NiHfAs2(100) surface (space group P4/nmm) (7.6 Å thin film) was studied in PBEsol+DMFT, where its electronic specific heat coefficient equals 7.416 mJ/(mol K²). Y2CoPdC (space group P4/mmm) was studied in PBEsol+DMFT, where its electronic specific heat coefficient equals 7.370 mJ/(mol K²). Within PBEsol+DMFT, BaCaNi2Si2 (space group P4mm) is found to have an electronic specific heat coefficient of 10.446 mJ/(mol K²). CoPt3Ni4 (space group C2) was studied in PBEsol+DMFT, where its electronic specific heat coefficient equals 124.56 mJ/(mol K²).